Calculated properties

MnFeGe (P-3m1, No. 164)
functional: r²SCAN+DMFT at 600 K with a fixed double counting, paramagnetic, with an assumed rate for phonons
DMFT resistivity in the paramagnetic state at 600 K: 174 μΩ cm
DMFT thermopower in the paramagnetic state at 600 K: -8 μV K⁻¹